Computed values

r2SCAN predicts that Ga2SrBaGe2 (space group P63/mmc, hexagonal) has a superconducting transition temperature for μ* = 0.10 of 7.7 K and a superconducting transition temperature for μ* = 0.16 of 5.5 K.
r2SCAN+rVV10 and r2SCAN predicts that ScBiTe3 (space group R3m, rhombohedral) has a strongest IR peak position of 178 cm-1, an absolute infrared intensity of the most intense band of 1134 km/mol, a total infrared absorption intensity of 2048 km/mol and a highest polar LO phonon frequency of 243 cm-1.
r2SCAN+rVV10 with HSE06 band edges predicts that the P vacancy in In3AgP2Se2 (space group P-4m2, tetragonal) (in the growth limit that most favours this defect) (remark: further charges may be stable) has a formation energy E_f of the defect with charge +1 for a Fermi level at the top of the valence band of 1.93 eV, a formation energy E_f of the defect with charge 0 for a Fermi level at the top of the valence band of 2.82 eV, a formation energy E_f of the defect with charge -1 for a Fermi level at the top of the valence band of 3.22 eV and a formation energy E_f of the defect with charge -2 for a Fermi level at the top of the valence band of 4.87 eV.
r2SCAN+rVV10 gives ZrSc2Cs2S6 (space group C2/m, monoclinic) an elastic shear modulus of 25.4 GPa, a Young's modulus (Y) of 63.9 GPa, a transverse contraction ratio of 0.26, a ρ of 3.55 g/cm3, a bulk modulus −V(∂P/∂V) of 43.8 GPa and a universal anisotropy index (5G_V/G_R + K_V/K_R − 6) of 1.0.
HSE06 predicts that a substitutional Ca impurity at the Sn site in cassiterite (tin dioxide) has a ZPL position for electron capture by a center of charge -1 of 1.70 eV, a relaxation energy for electron capture in charge state -1 of 1.30 eV, a mean phonon energy ħω for electron capture at q = -1 of 49 meV, a lower limit on the Huang–Rhys factor for electron capture by a center of charge -1 of 26.8 and a classical NMP barrier (e⁻ capture, initial charge state -1) of 0.03 eV.
r2SCAN gives BaYInO4 (space group P21/c) a dE_g/dP of 62.3 meV/GPa, a calculated hydrostatic deformation potential of the gap (dE_g/dlnV) of -7.81 eV, a calculated direct-gap volume deformation potential a_V of -7.81 eV and a bulk modulus −V(∂P/∂V) of 125 GPa.
r2SCAN shifted to the HSE06 gap predicts that potassium hexahydro-closo-hexaborate (space group Fm-3m, cubic) has a long-wavelength limit of the optical refractive index n_∞ of 1.76, a high-frequency relative permittivity of 3.09, a real part of the complex refractive index at 589 nm of 1.79, an Abbe no. of 32, a threshold energy for direct absorption of 1 per micrometer of 6.02 eV and a calculated absorption onset energy minus bandgap of 0.00 eV.
r2SCAN predicts that PtNiMn6 (space group P4/mmm, tetragonal) has a B_0 of 119 GPa.
r2SCAN gives AlTa4Ge (space group P4/mcc, tetragonal) a V_zz at the Ta nucleus of 11.6 ×10²¹ V/m², an asymmetry parameter of the electric field gradient at Ta of 0.10, a magnitude of the Ta quadrupole coupling constant of 893 MHz, a highest NQR transition frequency for Ta of 191 MHz, a V_zz at the Al nucleus of 1.53 ×10²¹ V/m² and an asymmetry parameter of the electric field gradient at Al of 0.00.
TM predicts that Sn3Si2C3 (space group Fmm2) has an E_form of 0.55 eV/atom.
HSE06+SOC predicts that the interface of AlAs with InAlP (In fraction 0.8125) on GaAs(110) has a ΔE_v (first layer relative to the second layer) of -0.142 eV and a calculated band gap E_g of the first layer of 1.969 eV.
r2SCAN predicts that Al6Pt4La (space group P-6m2, hexagonal) has an interband contribution to ε_2 at 0.5 eV of 76, an interband contribution to ε_2 at 0.75 eV of 66, an interband contribution to ε_2 at 1 eV of 34, an interband contribution to ε_2 at 1.25 eV of 23, an interband contribution to ε_2 at 1.5 eV of 17 and an interband contribution to ε_2 at 2 eV of 13.